First-principles data

Formula  Space group  System  Theory  Calculated band gap [eV]
lutetium magnesium oxide Lu2MgO4  Fd-3m  -  r²SCANh  5.2
AlB2P2As  I-4m2  +0.5% [001] uniaxial strain  HSE06@PBE  1.2